At the r2SCAN meta-GGA level, CaO2 [Immm] shows an energy separation ΔE to the next valence band of 0.82 eV.

At the r2SCAN+rVV10 level, the PdTe(10-10) [P63/mmc]/CdCN2(01-12) [R-3m] interface shows a shortest interatomic distance across the interface of 3.00 Å and an interface dipole of -0.01 eV.

According to DFT (PBEsol), AgCuMn4Pt2 [C222] (under biaxial strain of +2% in the (001) plane) has a cell volume per atom of 14.0 Å3/atom.

According to TM, AlGaLa4Ru4 [C2] has a cell volume per atom of 21.6 Å3/atom.

At the r2SCAN meta-GGA level, GeO8P2Pb [C2/c] (600 K) shows a lattice component of thermal conductivity (κ_l) of 1.1 W/(m K), a monoisotopic lattice thermal conductivity of 1.1 W/(m K), a phonon thermal conductivity κ_ph in grains of size 100 nm of 1.1 W/(m K), a lattice thermal diffusivity of 0.39 mm²/s, a constant-volume volumetric heat capacity ρc_v of 2.84 MJ/(m³ K) and a specific-heat-weighted anharmonic phonon linewidth in percent of frequency of 6.8.

According to r2SCAN meta-GGA, CePS4 [I41/acd] has an E_hull of 0.0 meV atom⁻¹, a cohesive energy of the solid of 4.47 eV atom⁻¹ and a crystal density of 3.35 g/cm3.

At the r2SCAN+rVV10 level, Ga3O6Y [P21/c] shows a crystal density of 6.23 g/cm3, an E_compound − E_competing phases of 39 meV atom⁻¹ and a cohesive energy of the solid of 5.65 eV atom⁻¹.

At the r2SCAN meta-GGA level, GaPdTb [Pnma] shows a temperature coefficient of resistivity at 300 K of 0.34 % per K, a volume resistivity at 77 K of 9.9 μΩ·cm, a 8 nm wire resistivity at 300 K along the best of three axes of 54 μΩ·cm, a current-weighted electron mean free path at 300 K of 3.8 nm, a τ_Drude (300 K) of 7.2 fs and an electronic thermal conductivity from the Wiedemann–Franz law at 300 K of 15 W/(m K).